- AsFeOSr (P21/m): DFT (r2SCAN) volume of the conventional unit cell (48 atoms) 848.6 Å³